Calculated properties

According to r2SCAN+D3(BJ)-ATM, Ga₂SeSTe (space group Cc) (remark: doubtful: it includes the strain energy of another functional's geometry) has a Ga$_{2}$Se$_{2}$Te–Ga$_{2}$S$_{2}$Te mixing energy (I41md endmembers as reference) of 0.468 meV/atom.